When the tetragonal barium squarate(100) surface [I4/mcm] is calculated with DFT (r2SCAN), the surface energy is 0.33 J/m2.

We ran r²SCAN+U on Co2CeCs2O6 [R-3m] and found that its mean electron mass is 25.00 m_e.

When tetragonal NiAlTeO<sub>6</sub> [P4<sub>2</sub>nm] is calculated with r²SCAN+U, the computed band gap is 0.58 eV.

When triclinic Ni<sub>2</sub>Rh<sub>3</sub>Ir<sub>2</sub> [P-1] is calculated with DFT (r2SCAN), the sizes of spin moments (with spin-orbit coupling, Ni) is 0.56 μB, the sizes of spin moments (with spin-orbit coupling, Rh) is 0.18 μB and the net spin moment (with spin-orbit coupling) is 1.78 μB per formula unit.

We ran DFT (r2SCAN) on tetragonal Ta<sub>4</sub>ZnSi [I422] and found that its field gradient Vzz (Ta) is -11.4 ×10²¹ V/m², its field gradient's asymmetry (Ta) is 0.54, its quadrupole coupling size (Ta) is 876 MHz, its highest NQR line (Ta) is 182 MHz, its field gradient Vzz (Zn) is 5.77 ×10²¹ V/m² and its field gradient's asymmetry (Zn) is 0.00.

We ran r²SCAN+rVV10 on glassy Ta<sub>24</sub>Y<sub>4.2</sub>Zr<sub>1.8</sub>O<sub>70</sub> (remark: a learned potential made the glass; this method failed its lab check; its conductivities tend to be low) and found that its Allen-Feldman thermal conductivity (600 K) is 0.797 W/(m K).

We ran r²SCAN+rVV10 on the monoclinic phosphorus(III) oxide(010) surface [P2<sub>1</sub>/c] and found that its surface energy is 0.14 J/m2.

We ran DFT-PBEsol on tetragonal Pd<sub>2</sub>Ag<sub>11</sub>Zn<sub>7</sub> [P4/mmm] and found that its shear modulus is 33 GPa and its Young's modulus is 92 GPa.